CrP4 (space group C2/c) was studied in r²SCAN+rVV10, where its heat of formation equals -0.33 eV per atom.